DFT results

r²SCAN with the RPA's correction run on AuMgPd₂ in I4/mmm finished: mean energy of a set of vacancies with the RPA's correction = 1.48 eV